Calculated properties

Compound & Space group & Functional & Formation energy per atom [eV atom⁻¹] \\
\hline
Ca6Tl5Sn & Cmmm & r²SCAN & -0.6 \\